Computed values

| Crystal | Space group | System | Method | Remark | Result |
|---|---|---|---|---|---|
| GeSi4C | Imm2 | on the lattice of SnSi4C | vdW-DF3-opt1 | - | DOS near EF (about ±0.2 eV) 0.104 states/eV per atom |
| intermetallic PtSn₂ | I4/mcm, No. 140 | - | DFT (PBEsol) | - | DOS near EF (about ±0.2 eV) 0.466 states/eV per atom |
| intermetallic InSn | P2₁/m, No. 11 | - | DFT (PBEsol) | - | DOS near EF (about ±0.2 eV) 0.463 states/eV per atom; average Fermi velocity 11.23 10⁵ m/s; intraband plasma frequency ωp (isotropic average) 10.03 eV; product of resistivity and electron mean free path, averaged over directions 7.034 10⁻¹⁶ Ω m² |
| CuAuZnGeTe4 | I-4 | - | r²SCAN+D3(BJ)-ATM+SOC | - | DOS near EF (about ±0.2 eV) 0.066 states/eV per atom |
| iron nickel telluride FeNi₂Te₄ | C2/m, No. 12 | - | DFT (PBEsol) | doubtful: the average over energy may be far from the value at the Fermi level itself, and can even change the other way | DOS near EF (about ±0.2 eV) 0.816 states/eV per atom |
| intermetallic Ba₂In₆Cd | P3̄m1, No. 164 | - | WC | - | DOS near EF (about ±0.2 eV) 0.513 states/eV per atom |
| ruthenium boride Ru₂B₃ | P6₃/mmc, No. 194 | - | r2SCAN meta-GGA | - | DOS near EF (about ±0.2 eV) 0.190 states/eV per atom |
| Ta₂WSiC₄ | P3m1, No. 156 | +2.25% biaxial strain in the (0001) plane | MS-PBEl | - | DOS near EF (about ±0.2 eV) 0.498 states/eV per atom |